DFT results

V3O2F6 (space group P-1, No. 2) / r²SCAN+U / band gap pressure coefficient: -28.1 meV/GPa / computed ∂E_g/∂(ln V): 2.47 eV / computed volume deformation potential of the minimum direct band gap: 1.41 eV / relative change in magnetic moment per unit volumetric strain, (dM/M)/(dV/V): 0.09 / hydrostatic bulk modulus: 87.9 GPa
BaIn2O4 (space group P21/c, No. 14) / DFT-r2SCAN / band gap pressure coefficient: 26.6 meV/GPa / computed ∂E_g/∂(ln V): -3.31 eV / computed volume deformation potential of the minimum direct band gap: -3.31 eV / hydrostatic bulk modulus: 124 GPa
CsV(SO4)2 (space group P-3, No. 147) / r²SCAN+U / band gap pressure coefficient: 30.7 meV/GPa / computed ∂E_g/∂(ln V): -0.88 eV / computed volume deformation potential of the minimum direct band gap: -0.32 eV / relative change in magnetic moment per unit volumetric strain, (dM/M)/(dV/V): 0.01 / hydrostatic bulk modulus: 28.7 GPa
V2CoRhGe2 (space group Pm) / DFT-r2SCAN / band gap pressure coefficient: -0.9 meV/GPa / computed ∂E_g/∂(ln V): 0.18 eV / computed volume deformation potential of the minimum direct band gap: 0.18 eV / hydrostatic bulk modulus: 189 GPa
CsSbCl4F2 (space group P42/m, No. 84) / r²SCAN+rVV10 / band gap pressure coefficient: -66.7 meV/GPa / computed ∂E_g/∂(ln V): 0.65 eV / computed volume deformation potential of the minimum direct band gap: 0.65 eV / hydrostatic bulk modulus: 9.8 GPa
Cu2MnHfS4 (space group I-42m) / DFT-r2SCAN / band gap pressure coefficient: -12.8 meV/GPa / computed ∂E_g/∂(ln V): 0.95 eV / computed volume deformation potential of the minimum direct band gap: 0.88 eV / relative change in magnetic moment per unit volumetric strain, (dM/M)/(dV/V): 0.11 / hydrostatic bulk modulus: 74.8 GPa
tetragonal potassium hexabromotellurate / r²SCAN+rVV10 / band gap pressure coefficient: -103 meV/GPa / computed ∂E_g/∂(ln V): 1.71 eV / computed volume deformation potential of the minimum direct band gap: 0.72 eV / hydrostatic bulk modulus: 16.6 GPa